First-principles data

| compound | space group | method | result |
|---|---|---|---|
| AuIn4Sb5 | #160 | PBE | cell volume (hexagonal axes, Z = 3) 1050 Å³ |
| TiHf3S8 | #10 | PBE+D3(BJ) | unit cell volume (12 atoms) 249.3 Å³; volume per atom 20.78 Å³ |
| Cs2Mg2SiSe | Pmma | r2SCAN+rVV10 | cell volume V 375.5 Å³; number of atoms in the cell 12; volume per atom 31.29 Å³ |
| BaRhSi3 | I4mm | LDA | unit-cell volume 185.4 Å³; number of atoms in the cell 10 |
| UPb | I41/amd | PBEsol | conventional cell volume 203.9 Å³; number of atoms in the cell 8; volume per atom 25.48 Å³ |
| Bi2Te3 (bismuth(III) telluride) | #11 | HSE06 | cell volume (10 atoms) 377.2 Å³; volume per atom 37.72 Å³ |
| NiIr | #59 | BEEF-vdW | unit-cell volume 51.88 Å³; number of atoms in the cell 4; volume per atom 12.97 Å³ |
| Pb3Rb4P4S15 | #1 | PBEsol | unit-cell volume (26 atoms) 712.4 Å³; volume per atom 27.40 Å³ |
| Ag2Te4O11 | #2 | r2SCANh | volume of the unit cell 445.7 Å³; number of atoms in the cell 34 |
| Li2SiSe3 | #36 | r2SCAN+D4 | unit cell volume 544.8 Å³; number of atoms in the cell 24 |
| GaO | I4/mmm | r2SCAN | unit cell volume (Z = 4) 109.5 Å³ |
| MgZn2MnO4 | I-42m | r2SCAN+U | unit cell volume 195.0 Å³; number of atoms in the cell 16; volume per atom 12.19 Å³ |